Calculations on tetragonal AuGeP2 in I-42d with HSE06 yield a calculated band gap with SOC of 0.00 eV.

Calculations on tetragonal Ca2IrCuN in P4/mmm with r²SCAN yield a calculated band gap with SOC of 0.00 eV.

Calculations on tetragonal Ag5Te4 in I4/m with r²SCAN yield a calculated band gap with SOC of 0.00 eV.

Calculations on tetragonal Sc2WMn5B2 in P4/mbm with r²SCAN yield a calculated band gap with SOC of 0.00 eV.

With r²SCAN, we obtain for orthorhombic PtAgAu14 in Amm2 a calculated band gap with SOC of 0.00 eV.

With HSE06, we obtain for a random alloy of CuAl0.5Rh0.5O2 in R-3m a calculated band gap with SOC of 2.86 eV.

Calculations on tetragonal Au8Si in I4/mmm with r²SCAN yield a calculated band gap with SOC of 0.00 eV.

Calculations on a configurationally random alloy of As2S0.75Se2.25 in P21/c with HSE06 yield a calculated band gap with SOC of 2.13 eV, a calculated smallest direct gap of 2.45 eV and a calculated bandgap bowing coefficient b of 0.26 eV.